r2SCAN run on B2 Hf3 Ir5 (space group P4/mbm) (remark: metallic, and in good metals electrons carry most of the heat) finished: bulk/shear modulus ratio = 1.95, longitudinal speed of sound = 5.11 km/s, transverse elastic wave velocity vt = 2.82 km/s, average sound speed v_avg = 3.15 km/s, Debye characteristic temperature = 385 K, minimum lattice contribution to the thermal conductivity = 1.0 W/mK
r2SCAN+rVV10 run on SrSn₂As₂(0001) on Sr₂ZnN₂(001) (remark: this method failed a lab check: work of separation) finished: work of interfacial separation = 0.55 J/m²
r2SCAN+rVV10 shifted to the HSE06 gap run on K2 Mg1 S4 Sn1 (space group I4̄) finished: direct absorption edge (α = 1 μm⁻¹) = 3.65 eV, calculated blueshift of the absorption onset from the bandgap = 0.07 eV, direct absorption edge (α = 10 μm⁻¹) = 4.17 eV, direct absorption coefficient at 589 nm = 0.00 per μm, ideal solar cell efficiency η (thickness L = 0.5 μm, direct absorption) = 0.7 %
r2SCAN run on Al2 N4 Sr3 (space group Pnna) finished: ν of the strongest IR band = 545 1/cm, absolute infrared intensity of the most intense band = 1769 km/mol, IR intensity summed over all modes = 8382 km/mol, frequency of the highest polar LO mode = 758 1/cm
r2SCAN run on Al1 Mg4 Pd1 (space group I422) finished: stiffness coefficient c11 = 72.9 GPa, stiffness coefficient c12 = 70.6 GPa, stiffness coefficient c13 = 38.5 GPa, stiffness coefficient c33 = 123 GPa, stiffness coefficient c44 = 36.2 GPa, stiffness coefficient c66 = 36.6 GPa
r2SCAN run on Sb5 U3 V1 (space group P6₃/mcm) finished: product of resistivity and electron mean free path along the least favourable axis = 64.3 ×10⁻¹⁶ Ω m², spin polarisation of the current = -75 %
r2SCAN run on Al2 In9 Sr3 (space group Immm) finished: PDOS(EF) of strontium 4d orbitals per eV per atom of Sr = 0.35, PDOS(EF) of indium 5s orbitals per eV per atom of In = 0.080, PDOS(EF) of indium 5p orbitals per eV per atom of In = 0.27, PDOS(EF) of aluminum 3p orbitals per eV per atom of Al = 0.25
vdW-DF-cx run on ordered SbGaS₂.₅Se₀.₅ (space group C2) finished: calculated energy gap = 0.96 eV
r2SCAN + SOC run on Cu2 Ge1 O3 (space group Imm2) (remark: The undoped crystal's own electrons and holes change the coefficient by 10 μV/K or more up to 10²⁰ per cm³ at 300 K, up to 10²¹ at 600 K and up to 10²¹ at 900 K, and the second set's often at heavier doping and lower temperature too. Those values, of which some even have their sign reversed, hang on the gap, and on giving electrons and holes the same relaxation time. r2SCAN can close a real gap. HSE06 gives these bands a gap of 1.30 eV) finished: intrinsic thermopower at room temperature = -77 μV/K, intrinsic thermopower at 600 K = -82 μV/K, intrinsic thermopower at 900 K = -92 μV/K
r2SCAN run on monoclinic CuF2 (space group P21/c) finished: E above hull = 0.0 meV atom⁻¹, cohesive energy Ec = 3.72 eV atom⁻¹, crystallographic density Dx = 4.90 g/cm3 [experiment: cohesive energy = 3.55 eV per atom (heats of formation), density = 4.85 g/cm³]
r2SCAN run on Au1 Co1 Sc3 (space group Fmmm) finished: formation energy per atom = -0.40 eV atom⁻¹
PET-OMat-S (machine-learned potential) run on Co1 Nb10 Rh1 (space group C2/m), (100) in-plane biaxial strain of -1.5% finished: V/N = 17.1 A^3/atom